Al$_3$ScY$_5$ [P$\bar{6}$2m, hexagonal] was studied in DFT (r2SCAN), where its Y 4d PDOS per atom integrated over occupied states equals 2.1, its Y 4d-band center vs. E$_F$ (occupied states) equals -1.42 eV, its Sc 3d PDOS per atom integrated over occupied states equals 1.7, its Sc 3d-band center vs. E$_F$ (occupied states) equals -0.98 eV, its Al 3p PDOS per atom integrated over occupied states equals 2.5 and its Al 3p-band center vs. E$_F$ (occupied states) equals -1.58 eV.
Pd$_7$ScSi$_2$ [I4/mmm, tetragonal] was studied in DFT (r2SCAN), where its Sc 3d PDOS per atom integrated over occupied states equals 1.7, its Sc 3d-band center vs. E$_F$ (occupied states) equals -2.76 eV, its Pd 4d PDOS per atom integrated over occupied states equals 9.3, its Pd 4d-band center vs. E$_F$ (occupied states) equals -3.51 eV, its Si 3p PDOS per atom integrated over occupied states equals 2.7 and its Si 3p-band center vs. E$_F$ (occupied states) equals -4.53 eV.
BaSr5O6 [C2/m] was studied in DFT (r2SCAN), where its Ba 5p PDOS per atom integrated over occupied states equals 5.9, its band center ε_5p − E$_{VBM}$ of occupied Ba states equals -10.50 eV, its O 2p PDOS per atom integrated over occupied states equals 5.4 and its band center ε_2p − E$_{VBM}$ of occupied O states equals -0.82 eV.
Within DFT (r2SCAN), YAg2O4 [C2/c] is found to have an Ag 4d PDOS per atom integrated over occupied states of 9.2, a band center ε_4d − E$_{VBM}$ of occupied Ag states of -4.51 eV, an Y 4d PDOS per atom integrated over occupied states of 1.1, a band center ε_4d − E$_{VBM}$ of occupied Y states of -3.70 eV, an O 2p PDOS per atom integrated over occupied states of 4.9 and a band center ε_2p − E$_{VBM}$ of occupied O states of -3.23 eV.
Within DFT (r2SCAN), Y3MnGaS7 [P63] is found to have an Y 4d PDOS per atom integrated over occupied states of 1.7, a Mn 3d PDOS per atom integrated over occupied states of 5.3, a band center ε_3d − E$_{VBM}$ of occupied Mn states of -2.72 eV, a Ga 4s PDOS per atom integrated over occupied states of 0.9, a band center ε_4s − E$_{VBM}$ of occupied Ga states of -8.24 eV and a Ga 4p PDOS per atom integrated over occupied states of 1.7.
Ni$_3$Ta$_2$Si [R$\bar{3}$m, rhombohedral] was studied in DFT (r2SCAN), where its Ta 5d PDOS per atom integrated over occupied states equals 4.1, its Ta 5d-band center vs. E$_F$ (occupied states) equals -2.55 eV, its Ni 3d PDOS per atom integrated over occupied states equals 8.7, its Ni 3d-band center vs. E$_F$ (occupied states) equals -2.59 eV, its Si 3p PDOS per atom integrated over occupied states equals 3.1 and its Si 3p-band center vs. E$_F$ (occupied states) equals -4.65 eV.
Within DFT (r2SCAN), Sn$_2$CuCoHf$_2$ [P3m1, trigonal] is found to have a Hf 5d PDOS per atom integrated over occupied states of 3.2, a Hf 5d-band center vs. E$_F$ (occupied states) of -2.82 eV, a Co 3d PDOS per atom integrated over occupied states of 8.0, a Co 3d-band center vs. E$_F$ (occupied states) of -1.89 eV, a Cu 3d PDOS per atom integrated over occupied states of 9.7 and a Cu 3d-band center vs. E$_F$ (occupied states) of -4.23 eV.
BiYTeO$_6$ [P$\bar{3}$1c, trigonal] was studied in DFT (r2SCAN), where its Y 4d PDOS per atom integrated over occupied states equals 1.1, its band center ε_4d − E$_{VBM}$ of occupied Y states equals -3.28 eV, its Bi 6s PDOS per atom integrated over occupied states equals 1.8, its band center ε_6s − E$_{VBM}$ of occupied Bi states equals -8.45 eV, its Bi 6p PDOS per atom integrated over occupied states equals 1.2 and its band center ε_6p − E$_{VBM}$ of occupied Bi states equals -4.22 eV.
Within DFT (r2SCAN), Am3SbO7 [P-1] is found to have an Am 6d PDOS per atom integrated over occupied states of 1.1, a band center ε_6d − E$_{VBM}$ of occupied Am states of -4.97 eV, an Am 5f PDOS per atom integrated over occupied states of 6.3, a band center ε_5f − E$_{VBM}$ of occupied Am states of -1.09 eV, a Sb 5s PDOS per atom integrated over occupied states of 0.7 and a band center ε_5s − E$_{VBM}$ of occupied Sb states of -10.13 eV.
Within DFT (r2SCAN), VAcCeN$_4$ [Cmcm, orthorhombic] is found to have a Ce 5d PDOS per atom integrated over occupied states of 1.6, a Ce 5d-band center vs. E$_F$ (occupied states) of -2.85 eV, a Ce 4f PDOS per atom integrated over occupied states of 1.0, a Ce 4f-band center vs. E$_F$ (occupied states) of -1.24 eV, an Ac 6d PDOS per atom integrated over occupied states of 1.3 and an Ac 6d-band center vs. E$_F$ (occupied states) of -3.07 eV.
Within DFT (r2SCAN), CuRuNiSi [F$\bar{4}$3m, cubic] is found to have a Si 3p PDOS per atom integrated over occupied states of 2.9 and a Si 3p-band center vs. E$_F$ (occupied states) of -4.79 eV.
SnY$_2$ [Pnma, orthorhombic] was studied in DFT (r2SCAN), where its Y 4d PDOS per atom integrated over occupied states equals 2.1, its Y 4d-band center vs. E$_F$ (occupied states) equals -1.64 eV, its Sn 5s PDOS per atom integrated over occupied states equals 1.3, its Sn 5s-band center vs. E$_F$ (occupied states) equals -7.66 eV, its Sn 5p PDOS per atom integrated over occupied states equals 3.2 and its Sn 5p-band center vs. E$_F$ (occupied states) equals -2.35 eV.